{"formula": "Hf3Zr2N6", "sg": "C2/m", "xc": "r²SCAN", "magnetization M [Bohr magnetons per atom]": 0.00}
{"formula": "Pt4Ag5", "sg": "I4/mmm", "xc": "r²SCAN", "magnetization M [Bohr magnetons per atom]": 0.00}
{"formula": "Cs2Mo3S3", "sg": "P-6m2", "xc": "r2SCAN+rVV10", "magnetization M [Bohr magnetons per atom]": 0.00}
{"formula": "EuTe2", "sg": "I4/mcm", "xc": "GGA-PBE", "magnetization M [Bohr magnetons per atom]": 0.00}
{"formula": "Ta2WH2", "sg": "I4/mmm", "xc": "r²SCAN", "magnetization M [Bohr magnetons per atom]": 0.00}
{"formula": "LaMn2Ni3", "sg": "P6/mmm", "xc": "r²SCAN", "magnetization M [Bohr magnetons per atom]": 1.41}
{"formula": "Be13Al", "sg": "Fm-3c", "xc": "r2SCAN+rVV10", "magnetization M [Bohr magnetons per atom]": 0.00}
{"formula": "Bi4Te5S", "sg": "P-6m2", "xc": "HSE06+D3", "magnetization M [Bohr magnetons per atom]": 0.00}